First-principles data

AsS (arsenic monosulfide) in F4̄3m by HSE06+D3(BJ) (remark: doubtful: it includes the strain energy of another functional's geometry) -> total energy with respect to the C2/c structure 856.2 meV atom⁻¹